{"compound": "InCdAgS3", "space_group": "#8", "method": "r²SCAN+rVV10 and r²SCAN", "centre of the most intense infrared absorption band [cm^-1]": 225, "band strength A of the most intense IR absorption [km/mol]": 259, "total infrared intensity [km/mol]": 1596, "max. polar LO freq. [cm^-1]": 356}
{"compound": "rutile titanium(IV) oxide", "space_group": "#136", "method": "DFT (r2SCAN)", "centre of the most intense infrared absorption band [cm^-1]": 87, "band strength A of the most intense IR absorption [km/mol]": 3825, "total infrared intensity [km/mol]": 7469, "max. polar LO freq. [cm^-1]": 793}
{"compound": "ScO2 (scandium dioxide)", "space_group": "#12", "method": "DFT (r2SCAN)", "centre of the most intense infrared absorption band [cm^-1]": 362, "band strength A of the most intense IR absorption [km/mol]": 635, "total infrared intensity [km/mol]": 2254, "max. polar LO freq. [cm^-1]": 672}
{"compound": "ScAgSeS", "space_group": "#160", "method": "DFT (r2SCAN)", "centre of the most intense infrared absorption band [cm^-1]": 237, "band strength A of the most intense IR absorption [km/mol]": 1193, "total infrared intensity [km/mol]": 1859, "max. polar LO freq. [cm^-1]": 370}
{"compound": "WS2", "space_group": "P-6m2", "method": "r²SCAN+rVV10 and r²SCAN", "centre of the most intense infrared absorption band [cm^-1]": 356, "band strength A of the most intense IR absorption [km/mol]": 5.49, "total infrared intensity [km/mol]": 8.13, "max. polar LO freq. [cm^-1]": 442}
{"compound": "YbBa2SbO6", "space_group": "#225", "method": "r²SCAN and PBEsol+U", "centre of the most intense infrared absorption band [cm^-1]": 609, "band strength A of the most intense IR absorption [km/mol]": 3070, "total infrared intensity [km/mol]": 8239, "max. polar LO freq. [cm^-1]": 698}
{"compound": "LiHoS2", "space_group": "R-3m", "method": "DFT (r2SCAN)", "centre of the most intense infrared absorption band [cm^-1]": 183, "band strength A of the most intense IR absorption [km/mol]": 1480, "total infrared intensity [km/mol]": 2171, "max. polar LO freq. [cm^-1]": 362}
{"compound": "BaNH11B2", "space_group": "#62", "method": "DFT (r2SCAN)", "centre of the most intense infrared absorption band [cm^-1]": 2347, "band strength A of the most intense IR absorption [km/mol]": 616, "total infrared intensity [km/mol]": 4420, "max. polar LO freq. [cm^-1]": 3574}
{"compound": "Zr2FeS4", "space_group": "#8", "method": "r²SCAN and PBEsol+U", "centre of the most intense infrared absorption band [cm^-1]": 233, "band strength A of the most intense IR absorption [km/mol]": 652, "total infrared intensity [km/mol]": 3270, "max. polar LO freq. [cm^-1]": 392}
{"compound": "Fe2BP3O12", "space_group": "P63/m", "method": "r²SCAN+U and HSE06", "centre of the most intense infrared absorption band [cm^-1]": 1060, "band strength A of the most intense IR absorption [km/mol]": 3883, "total infrared intensity [km/mol]": 19243, "max. polar LO freq. [cm^-1]": 1464}
{"compound": "ZnMg2P2", "space_group": "#156", "method": "DFT (r2SCAN)", "centre of the most intense infrared absorption band [cm^-1]": 235, "band strength A of the most intense IR absorption [km/mol]": 753, "total infrared intensity [km/mol]": 3314, "max. polar LO freq. [cm^-1]": 408}
{"compound": "FeSb3P6O24", "space_group": "#146", "method": "r²SCAN+U and HSE06", "centre of the most intense infrared absorption band [cm^-1]": 1016, "band strength A of the most intense IR absorption [km/mol]": 5825, "total infrared intensity [km/mol]": 31204, "max. polar LO freq. [cm^-1]": 1284}
{"compound": "VRhSn", "space_group": "F-43m", "method": "DFT (r2SCAN)", "centre of the most intense infrared absorption band [cm^-1]": 227, "band strength A of the most intense IR absorption [km/mol]": 1692, "total infrared intensity [km/mol]": 2265, "max. polar LO freq. [cm^-1]": 270}
{"compound": "anticotunnite dicesium selenide", "method": "r²SCAN+rVV10 and r²SCAN", "centre of the most intense infrared absorption band [cm^-1]": 97, "band strength A of the most intense IR absorption [km/mol]": 73.2, "total infrared intensity [km/mol]": 258, "max. polar LO freq. [cm^-1]": 141}
{"compound": "beta-plumbous oxide", "space_group": "#57", "method": "r²SCAN+rVV10 and r²SCAN", "centre of the most intense infrared absorption band [cm^-1]": 74, "band strength A of the most intense IR absorption [km/mol]": 805, "total infrared intensity [km/mol]": 1801, "max. polar LO freq. [cm^-1]": 534}
{"compound": "UO2(OH)2", "space_group": "Cmce", "method": "r²SCAN+rVV10 and r²SCAN", "centre of the most intense infrared absorption band [cm^-1]": 3460, "band strength A of the most intense IR absorption [km/mol]": 3735, "total infrared intensity [km/mol]": 6958, "max. polar LO freq. [cm^-1]": 3561}
{"compound": "Bi2GeS4", "space_group": "#62", "method": "r²SCAN+rVV10 and r²SCAN", "centre of the most intense infrared absorption band [cm^-1]": 123, "band strength A of the most intense IR absorption [km/mol]": 1987, "total infrared intensity [km/mol]": 5961, "max. polar LO freq. [cm^-1]": 315}
{"compound": "cryolite-type sodium yttrium chloride", "method": "r²SCAN+rVV10 and r²SCAN", "centre of the most intense infrared absorption band [cm^-1]": 256, "band strength A of the most intense IR absorption [km/mol]": 277, "total infrared intensity [km/mol]": 1659, "max. polar LO freq. [cm^-1]": 318}
{"compound": "HgBeSe2", "space_group": "Pna21", "method": "DFT (r2SCAN)", "centre of the most intense infrared absorption band [cm^-1]": 456, "band strength A of the most intense IR absorption [km/mol]": 286, "total infrared intensity [km/mol]": 1490, "max. polar LO freq. [cm^-1]": 511}
{"compound": "Pb2K3Cl8", "space_group": "#2", "method": "r²SCAN+rVV10 and HSE06", "centre of the most intense infrared absorption band [cm^-1]": 79, "band strength A of the most intense IR absorption [km/mol]": 431, "total infrared intensity [km/mol]": 1663, "max. polar LO freq. [cm^-1]": 220}
{"compound": "AlInZn3O6", "space_group": "#160", "method": "DFT (r2SCAN)", "centre of the most intense infrared absorption band [cm^-1]": 452, "band strength A of the most intense IR absorption [km/mol]": 1620, "total infrared intensity [km/mol]": 6530, "max. polar LO freq. [cm^-1]": 743}
{"compound": "LaAgTiO4", "space_group": "P4/nmm", "method": "DFT (r2SCAN)", "centre of the most intense infrared absorption band [cm^-1]": 305, "band strength A of the most intense IR absorption [km/mol]": 3027, "total infrared intensity [km/mol]": 8326, "max. polar LO freq. [cm^-1]": 845}
{"compound": "KSc2F7", "space_group": "Cmmm", "method": "DFT (r2SCAN)", "centre of the most intense infrared absorption band [cm^-1]": 478, "band strength A of the most intense IR absorption [km/mol]": 1006, "total infrared intensity [km/mol]": 3951, "max. polar LO freq. [cm^-1]": 651}
{"compound": "Cu2S", "space_group": "P43212", "method": "DFT (r2SCAN)", "centre of the most intense infrared absorption band [cm^-1]": 297, "band strength A of the most intense IR absorption [km/mol]": 148, "total infrared intensity [km/mol]": 322, "max. polar LO freq. [cm^-1]": 326}